DFT results

Sc2O3 (space group R-3c, #167), substitutional magnesium on the scandium site
functional: r²SCAN, against HSE06's band edges
deepest defect level measured from the nearest band edge: 1.05 eV
acceptor level above the VBM: 1.05 eV
classical capture barrier height in the configuration coordinate diagram: 3.30 eV
E_peak of the acceptor emission: 3.86 eV

MgGeAs2 (space group I-42d, #122), substitutional boron on the germanium site
functional: r²SCAN, against HSE06's band edges
deepest defect level measured from the nearest band edge: 0.09 eV
boron acceptor ionization energy: 0.09 eV

BiSbTe3 (space group R3m, #160), interstitial nitrogen
functional: r²SCAN+rVV10, against HSE06's band edges
deepest defect level measured from the nearest band edge: 0.19 eV

SrTe3O8 (space group P42/m), Rb on Sr's site
functional: r²SCAN, against HSE06's band edges
deepest defect level measured from the nearest band edge: 0.46 eV
acceptor level above the VBM: 0.46 eV

Nd3S2Br5 (space group Pnma, #62), interstitial hydrogen
functional: r²SCAN+rVV10, against HSE06's band edges
remark: 4f levels left out
deepest defect level measured from the nearest band edge: 1.47 eV
EC − ED: 1.47 eV
acceptor level above the VBM: 2.43 eV
H⁺ interstitial formation energy at the valence band edge: -0.45 eV